formula	symmetry	functional	result
Cu2SrRaO4	No. 123	r²SCAN+U	unit-cell volume (8 atoms) 116.9 Å³
RbMnUTe5	Pmma	r²SCAN+rVV10	unit-cell volume (Z = 2) 518.7 Å³
Rh6CaGeSb3	No. 187	r2SCAN meta-GGA	unit-cell volume (11 atoms) 190.9 Å³
Zn2Mg5Se3Te4	No. 160	DFT (PBEsol)	unit-cell volume (hexagonal axes, 42 atoms) 1205 Å³
AlWNb	No. 187	DFT (PBEsol)	unit-cell volume 49.28 Å³; number of formula units Z 1; volume per atom 16.43 Å³
natrotantite (Ta4Na2O11)	-	SCAN	unit-cell volume (hexagonal axes) 1215 Å³; number of atoms in the cell 102
PtIr	No. 221	DFT (PBEsol)	unit-cell volume 29.68 Å³; number of formula units Z 1
Ga2ZrLuLa	No. 119	PET-OMat-S (machine-learned potential)	unit-cell volume (10 atoms) 250.4 Å³; volume per atom 25.04 Å³
SbTe	No. 164	rev-vdW-DF2	unit-cell volume (Z = 6) 389.4 Å³; volume per atom 32.45 Å³
GaZn2Ag	No. 160	DFT (PBEsol)	unit-cell volume (hexagonal axes, Z = 3) 186.7 Å³; volume per atom 15.56 Å³
InLiCs2Cl6	No. 166	vdW-DF	unit-cell volume (hexagonal axes) 1840 Å³; number of atoms in the cell 60; volume per atom 30.67 Å³
CdCu2Cl4	No. 111	r2SCAN meta-GGA	unit-cell volume 163.8 Å³; number of atoms in the cell 7
LiFe(PO4)(OH)	P-1	r2SCAN meta-GGA	unit-cell volume (Z = 2) 174.8 Å³; volume per atom 9.710 Å³
InKIBr3	No. 6	r²SCAN+rVV10	unit-cell volume 461.8 Å³; number of atoms in the cell 12
NbCrB8	C2/m	AM05	unit-cell volume (20 atoms) 162.4 Å³
SnLuBaSe	No. 63	r2SCAN meta-GGA	unit-cell volume (16 atoms) 489.0 Å³
Li2Ba2P	P63/mmc	r2SCAN meta-GGA	unit-cell volume (10 atoms) 375.2 Å³
NiCsO2	No. 122	r2SCAN meta-GGA	unit-cell volume 280.3 Å³; number of atoms in the cell 16
Mn2Na2PAs	No. 99	DFT (PBEsol)	unit-cell volume 109.9 Å³; number of formula units Z 1
Ti4O5	No. 87	r²SCAN+D3(BJ)-ATM	unit-cell volume (Z = 2) 178.9 Å³
Li2Ca8O9	R-3m	r2SCAN meta-GGA	unit-cell volume (hexagonal axes) 735.9 Å³; number of atoms in the cell 57
Mo4Bi2BaO16	No. 15	r2SCAN meta-GGA	unit-cell volume 1339 Å³; number of formula units Z 4
Nb5Ni	Cmmm	PET-OMat-S (machine-learned potential)	unit-cell volume 205.4 Å³; number of atoms in the cell 12
Ag3TaPo4	No. 215	r²SCAN+rVV10	unit-cell volume (Z = 1) 268.6 Å³
Al4ZnNi2La	No. 71	r2SCAN meta-GGA	unit-cell volume 269.8 Å³; number of atoms in the cell 16
BiAg	No. 225	r2SCAN meta-GGA	unit-cell volume 205.7 Å³; number of formula units Z 4
Sn3PtLa4	No. 25	r2SCAN meta-GGA	unit-cell volume 245.4 Å³; number of atoms in the cell 8
zinc-blende GaN	F-43m	DFT (PBEsol)	unit-cell volume 90.89 Å³; number of formula units Z 4; volume per atom 11.36 Å³
Ag2BiAsS4	Imma	r2SCAN meta-GGA	unit-cell volume (32 atoms) 662.7 Å³
AlPt2Y	No. 194	r2SCAN meta-GGA	unit-cell volume (Z = 2) 149.0 Å³; volume per atom 18.63 Å³
AgPtLa2	No. 123	DFT (PBEsol)	unit-cell volume 99.49 Å³; number of formula units Z 1
CoSr2Si2O7	No. 15	r²SCAN+U	unit-cell volume 655.2 Å³; number of formula units Z 4